First-principles data

crystal	symmetry	method	remark	result
copper sulfate	No. 216	revPBE	another spin order may be lower	magnetic moment 0.95 μB per formula unit
FePdNi4	F-43m	GGA-PBEsol	doubtful; another spin order may be lower	net moment 5.39 μB/formula unit
Ta6C2N	P-31m	r2SCAN+rVV10	-	net magnetic moment 0.00 μB per formula unit
Co2Pt2Ni3	Cm	r2SCAN+rVV10	another spin order may be lower	total magnetic moment per formula unit 6.99 μB
In$_{3}$Mg$_{7}$Si	No. 187	r²SCAN	-	magnetic moment 0.00 μB/formula unit
lithium orthovanadate	No. 31	HSEsol	-	net magnetic moment 0.00 μB per formula unit
Au$_{2}$Sc	No. 139	r²SCAN	-	total magnetic moment 0.00 μB/formula unit
BaF$_{6}$Ni$_{2}$	No. 62	r²SCAN	-	net magnetic moment 0.00 μB/formula unit
As$_{3}$GaO$_{6}$	No. 190	HSE	-	total spin moment 0.00 μB/formula unit
Ga$_{3}$Si$_{6}$Tc$_{5}$Zn	No. 1	r²SCAN	-	magnetic moment 0.00 μB per formula unit
Mn3CoP4O16	Pm	PBE+U	-	total spin moment 0.00 μB/formula unit
Hf$_{2}$LuO$_{8}$Ta	No. 13	r²SCAN	-	total magnetic moment 0.00 μB/formula unit
Co3NiP4	Pm	r²SCAN	-	magnetic moment 0.00 μB/formula unit
Ag$_{4}$Cd$_{8}$Eu	No. 139	PBE+U	another spin order may be lower	net moment m per formula unit 7.27 μB
Na$_{5}$O$_{4}$Y	No. 71	r²SCAN	-	total spin moment 0.00 μB/formula unit
Te$_{3}$V$_{2}$	No. 12	r2SCAN+rVV10	-	total spin moment per formula unit 0.00 μB